Calculated properties

Y12Ni6Te [Im-3]
functional: DFT (r2SCAN)
volume-specific absorption cross-section σ_abs/V of a small sphere in H₂O (400–700 nm): 16 μm²/μm³
volume-specific absorption cross-section σ_abs/V of a small sphere in H₂O (700–1350 nm): 6.2 μm²/μm³

AgCuLa₂ [Amm2]
functional: DFT (r2SCAN)
net magnetic moment μ: 0.09 μB/atom

UI₂Br₄ [P-1]
functional: r2SCAN shifted to the HSE06 gap+SOC
static refractive index n(0): 2.33
ε∞: 5.44
real part of the complex refractive index at 589 nm: 2.74
long-wavelength Δn: 0.310
birefringence Δn at 589 nm: 0.144
photon energy at which the direct absorption coefficient reaches 1 μm⁻¹: 1.57 eV

Pt5Ag [P-62m]
functional: EAM (force field)
atomic volume: 15.2 A^3/atom